Simulation summary

| Compound | Space group | Theory | Result |
|---|---|---|---|
| Au5NiAs | P4/mmm | LDA | volume 16.9 Å³ per atom |
| KNa4Cl5 | R-3m | r2SCAN | field gradient Vzz (K) -1.72 ×10²¹ V/m²; field gradient's asymmetry (K) 0.00; quadrupole coupling size (K) 2.50 MHz; highest NQR line (K) 1.25 MHz |